At the r2SCAN+rVV10 level, YInGa2Cl6 (space group R3, #146) shows an E above hull of 132 meV atom⁻¹, an energy of cohesion of 3.64 eV/atom and a mass density of 3.24 g cm⁻³.
According to r²SCAN, Ca2CuAl2 (space group Immm) has an absolute value of the nuclear quadrupole coupling constant of copper of 10.8 MHz, a highest Cu NQR frequency of 5.98 MHz, a V_zz(Al) of -1.56 ×10²¹ V/m², a η of the EFG at Al of 0.13, an absolute value of the nuclear quadrupole coupling constant of aluminum of 5.54 MHz and a highest Al NQR frequency of 1.66 MHz.
At the r²SCAN level, BaMg5Ge2 (space group Immm, #71) shows a B_0 of 44 GPa.
At the r²SCAN level, NbNiAs2 (space group Pnma, #62) shows a B_0 of 159 GPa.